## orthorhombic LiIn3 [Pnma]
r²SCAN results
crystallographic density Dx: 5.84 g/cc
E_hull (compound itself excluded from the hull): 45 meV/atom
cohesive energy: 2.35 eV per atom
DOS at EF: 0.33 per eV per atom